Computed values

According to r2SCAN+U, Nb₂CuLaO₇Br in #123 has a Nb 4d PDOS per atom integrated over occupied states of 2.5, a centroid of the occupied Nb 4d PDOS (E_VBM = 0) of -4.84 eV, an O 2p PDOS per atom integrated over occupied states of 4.8, a centroid of the occupied O 2p PDOS (E_VBM = 0) of -3.40 eV, a Br 4p PDOS per atom integrated over occupied states of 5.5 and a centroid of the occupied Br 4p PDOS (E_VBM = 0) of -1.47 eV.
According to r2SCAN, BaPtAs₂O₈ in #147 has a Ba 5p PDOS per atom integrated over occupied states of 6.0, a centroid of the occupied Ba 5p PDOS (E_VBM = 0) of -10.74 eV, a Pt 5d PDOS per atom integrated over occupied states of 7.6, a centroid of the occupied Pt 5d PDOS (E_VBM = 0) of -3.38 eV, an As 4s PDOS per atom integrated over occupied states of 0.6 and a centroid of the occupied As 4s PDOS (E_VBM = 0) of -9.01 eV.
According to r2SCAN, Au₄Mg₃ in #148 has an Au 5d PDOS per atom integrated over occupied states of 9.8 and a band center ε_5d − EF of occupied Au states of -4.92 eV.
At the r2SCAN level, NbLaCa₂O₆ in #7 shows a La 5d PDOS per atom integrated over occupied states of 1.2, a centroid of the occupied La 5d PDOS (E_VBM = 0) of -2.20 eV, a La 4f PDOS per atom integrated over occupied states of 0.2, a centroid of the occupied La 4f PDOS (E_VBM = 0) of -1.26 eV, a Nb 4d PDOS per atom integrated over occupied states of 2.5 and a centroid of the occupied Nb 4d PDOS (E_VBM = 0) of -3.18 eV.
At the r2SCAN level, GaCu₂Pd₈ in #12 shows a Ga 4p PDOS per atom integrated over occupied states of 2.0 and a band center ε_4p − EF of occupied Ga states of -3.88 eV.
According to r2SCAN, AuBi₃O₆ in #10 has a Bi 6s PDOS per atom integrated over occupied states of 1.8, a centroid of the occupied Bi 6s PDOS (E_VBM = 0) of -8.74 eV, a Bi 6p PDOS per atom integrated over occupied states of 1.3, a centroid of the occupied Bi 6p PDOS (E_VBM = 0) of -3.99 eV, an Au 5d PDOS per atom integrated over occupied states of 8.8 and a centroid of the occupied Au 5d PDOS (E_VBM = 0) of -4.43 eV.
According to r2SCAN, Ir₃NbY₂ in #194 has an Y 4d PDOS per atom integrated over occupied states of 2.1, a band center ε_4d − EF of occupied Y states of -2.68 eV, a Nb 4d PDOS per atom integrated over occupied states of 4.2, a band center ε_4d − EF of occupied Nb states of -2.85 eV, an Ir 5d PDOS per atom integrated over occupied states of 7.9 and a band center ε_5d − EF of occupied Ir states of -3.11 eV.
At the r2SCAN level, Zn₆PtRh₅ in #65 shows a Rh 4d PDOS per atom integrated over occupied states of 8.7, a band center ε_4d − EF of occupied Rh states of -1.92 eV, a Pt 5d PDOS per atom integrated over occupied states of 9.3, a band center ε_5d − EF of occupied Pt states of -3.21 eV, a Zn 3d PDOS per atom integrated over occupied states of 10 and a band center ε_3d − EF of occupied Zn states of -6.76 eV.
At the r2SCAN level, La2CoRhSi4 in Amm2 shows a La 5d PDOS per atom integrated over occupied states of 2.3, a band center ε_5d − EF of occupied La states of -2.67 eV, a La 4f PDOS per atom integrated over occupied states of 0.2, a band center ε_4f − EF of occupied La states of -2.01 eV, a Co 3d PDOS per atom integrated over occupied states of 7.9 and a band center ε_3d − EF of occupied Co states of -1.98 eV.
At the r2SCAN level, RhPtNaO₄ in #74 shows a Pt 5d PDOS per atom integrated over occupied states of 7.7, a centroid of the occupied Pt 5d PDOS (E_VBM = 0) of -4.11 eV, a Rh 4d PDOS per atom integrated over occupied states of 7.3, a centroid of the occupied Rh 4d PDOS (E_VBM = 0) of -2.06 eV, an O 2p PDOS per atom integrated over occupied states of 4.9 and a centroid of the occupied O 2p PDOS (E_VBM = 0) of -4.41 eV.
According to r2SCAN, Zn2Ga5Al2 in P-1 has an Al 3p PDOS per atom integrated over occupied states of 2.2 and a band center ε_3p − EF of occupied Al states of -4.61 eV.
According to r2SCAN+rVV10, C11H12O4 in P-1 has a C 2p PDOS per atom integrated over occupied states of 2.7, a centroid of the occupied C 2p PDOS (E_VBM = 0) of -5.33 eV, a H 1s PDOS per atom integrated over occupied states of 0.7, a centroid of the occupied H 1s PDOS (E_VBM = 0) of -5.35 eV, an O 2p PDOS per atom integrated over occupied states of 4.4 and a centroid of the occupied O 2p PDOS (E_VBM = 0) of -4.31 eV.
According to r2SCAN, GaTi₄As in #124 has an As 4s PDOS per atom integrated over occupied states of 1.5, a band center ε_4s − EF of occupied As states of -12.30 eV, an As 4p PDOS per atom integrated over occupied states of 3.7 and a band center ε_4p − EF of occupied As states of -4.60 eV.
At the r2SCAN+rVV10 level, CH₅FO₄PSc in #19 shows a Sc 3d PDOS per atom integrated over occupied states of 1.1, a centroid of the occupied Sc 3d PDOS (E_VBM = 0) of -3.46 eV, a H 1s PDOS per atom integrated over occupied states of 0.6, a centroid of the occupied H 1s PDOS (E_VBM = 0) of -5.48 eV, a C 2p PDOS per atom integrated over occupied states of 3.6 and a centroid of the occupied C 2p PDOS (E_VBM = 0) of -3.09 eV.
At the r2SCAN+rVV10 level, Tl₃BSe₂S in #11 shows a Tl 6s PDOS per atom integrated over occupied states of 1.8, a centroid of the occupied Tl 6s PDOS (E_VBM = 0) of -4.77 eV, a Tl 6p PDOS per atom integrated over occupied states of 1.0, a B 2p PDOS per atom integrated over occupied states of 2.3, a Se 4p PDOS per atom integrated over occupied states of 4.4 and a centroid of the occupied Se 4p PDOS (E_VBM = 0) of -2.49 eV.
At the r2SCAN level, CuLaH₄ in #11 shows a La 5d PDOS per atom integrated over occupied states of 2.0, a band center ε_5d − EF of occupied La states of -4.72 eV, a La 4f PDOS per atom integrated over occupied states of 0.2, a band center ε_4f − EF of occupied La states of -3.12 eV, a Cu 3d PDOS per atom integrated over occupied states of 9.7 and a band center ε_3d − EF of occupied Cu states of -4.22 eV.
At the r2SCAN level, MnHf in #227 shows a Hf 5d PDOS per atom integrated over occupied states of 3.1, a band center ε_5d − EF of occupied Hf states of -1.75 eV, a Mn 3d PDOS per atom integrated over occupied states of 5.7 and a band center ε_3d − EF of occupied Mn states of -2.68 eV.
At the r2SCAN+rVV10 level, C₅H₉CuNO₅ in #2 shows a N 2p PDOS per atom integrated over occupied states of 2.9, a centroid of the occupied N 2p PDOS (E_VBM = 0) of -4.48 eV, a H 1s PDOS per atom integrated over occupied states of 0.7, a centroid of the occupied H 1s PDOS (E_VBM = 0) of -5.54 eV, a Cu 3d PDOS per atom integrated over occupied states of 9.3 and a centroid of the occupied Cu 3d PDOS (E_VBM = 0) of -2.14 eV.
According to r2SCAN+rVV10, C₁₆H₁₂FNO₃ in #2 has a N 2p PDOS per atom integrated over occupied states of 3.6, a centroid of the occupied N 2p PDOS (E_VBM = 0) of -6.13 eV, a F 2p PDOS per atom integrated over occupied states of 5.3 and a centroid of the occupied F 2p PDOS (E_VBM = 0) of -6.29 eV.
At the r2SCAN level, AgYO₂ in #62 shows an Ag 4d PDOS per atom integrated over occupied states of 9.7, a centroid of the occupied Ag 4d PDOS (E_VBM = 0) of -3.28 eV, an Y 4d PDOS per atom integrated over occupied states of 1.2, a centroid of the occupied Y 4d PDOS (E_VBM = 0) of -3.32 eV, an O 2p PDOS per atom integrated over occupied states of 5.0 and a centroid of the occupied O 2p PDOS (E_VBM = 0) of -2.79 eV.
According to r2SCAN+U, Pt₂CuK₂O₆ in #12 has a K 3p PDOS per atom integrated over occupied states of 5.9, a centroid of the occupied K 3p PDOS (E_VBM = 0) of -13.08 eV, a Cu 3d PDOS per atom integrated over occupied states of 9.2, a centroid of the occupied Cu 3d PDOS (E_VBM = 0) of -3.52 eV, a Pt 5d PDOS per atom integrated over occupied states of 7.7 and a centroid of the occupied Pt 5d PDOS (E_VBM = 0) of -3.56 eV.
According to r2SCAN+U, LiCo(CO3)(PO4) in P21 has a Co 3d PDOS per atom integrated over occupied states of 6.9, a centroid of the occupied Co 3d PDOS (E_VBM = 0) of -3.47 eV, a C 2p PDOS per atom integrated over occupied states of 1.4, a centroid of the occupied C 2p PDOS (E_VBM = 0) of -5.56 eV, a P 3p PDOS per atom integrated over occupied states of 1.0 and a centroid of the occupied P 3p PDOS (E_VBM = 0) of -5.18 eV.
According to r2SCAN, Ti5Ga11 in P4mm has a Ti 3d PDOS per atom integrated over occupied states of 3.1, a band center ε_3d − EF of occupied Ti states of -1.81 eV, a Ga 4s PDOS per atom integrated over occupied states of 1.0, a band center ε_4s − EF of occupied Ga states of -6.86 eV, a Ga 4p PDOS per atom integrated over occupied states of 2.2 and a band center ε_4p − EF of occupied Ga states of -4.15 eV.
According to r2SCAN, InCuY₂S₄ in #63 has a S 3p PDOS per atom integrated over occupied states of 4.8 and a centroid of the occupied S 3p PDOS (E_VBM = 0) of -3.46 eV.